Formula; Theory; Remark; Electron barrier [eV]; Hole barrier [eV]
Bi₄Se₃(0001) (R3̄m) on a Cu₂SiS₃(010) (Cc) substrate; r2SCAN+rVV10 with HSE06 band edges; this method failed a lab check: a barrier's change between two metals on one substrate; 1.66; 0.849